| Compound | Symmetry | Theory | Remark | Result |
|---|---|---|---|---|
| amorphous Se$_{59}$Ge$_{36}$Si$_{5}$ | - | r2SCAN with HSE06's shift | a learned potential made the glass | refractive index at 1550 nm 2.842 |
| Na4HgSe3 | Cc | r2SCAN+rVV10 | - | formation energy -0.97 eV per atom |